DFT-r2SCAN run on InPd₈Se₂ (Cm) finished: (ρλ)_max (worst transport axis) = 25.5 ×10⁻¹⁶ Ω m²